Calculated properties

compound & symmetry & theory & result \\
\hline
Al$_{2}$TiCl$_{8}$ & C2/c, #15 & r2SCAN+U+rVV10 & density-of-states mass of conduction electrons 13 m₀; effective DOS N$_{c}$ (T = 300 K) 1.1e+21 cm^-3; ΔE to next CB (same spin) 0.84 eV; valence-band hole effective mass 35 m₀; hole density-of-states effective mass 17 m₀; effective valence band density of states (300 K) 1.7e+21 cm^-3 \\
Ti$_{4}$VGa$_{5}$ & P4/mmm, #123 & r2SCAN meta-GGA & average volume per atom 15 Å3/atom \\